First-principles data

[Boltzmann equation in r²SCAN+U] W2BaO6 (C2/m, monoclinic) (remark: without scattering by spins): ratio of the best direction's lattice thermal conductivity to the worst's at 300 K by the Boltzmann equation in r2SCAN+U = 2.01, lattice thermal conductivity in its worst direction at 300 K by the Boltzmann equation in r2SCAN+U = 2.17 W/(m K), mean lattice thermal conductivity in r2SCAN+U at 300 K = 3.54 W/(m K)
[Boltzmann equation in r²SCAN+U] VY3O6 (R-3, rhombohedral) (remark: without scattering by spins): ratio of the best direction's lattice thermal conductivity to the worst's at 300 K by the Boltzmann equation in r2SCAN+U = 1.06, lattice thermal conductivity in its worst direction at 300 K by the Boltzmann equation in r2SCAN+U = 4.34 W/(m K), mean lattice thermal conductivity in r2SCAN+U at 300 K = 4.50 W/(m K)
[Boltzmann equation in r²SCAN+U] Cu3K2Ge5O14 (P-1, triclinic) (remark: without scattering by spins): ratio of the best direction's lattice thermal conductivity to the worst's at 300 K by the Boltzmann equation in r2SCAN+U = 2.46, lattice thermal conductivity in its worst direction at 300 K by the Boltzmann equation in r2SCAN+U = 1.29 W/(m K), mean lattice thermal conductivity at 300 K by the Boltzmann equation in r2SCAN+U = 2.29 W/(m K), mean lattice thermal conductivity in r2SCAN+U at 300 K in grains of 20 nm = 1.44 W/(m K)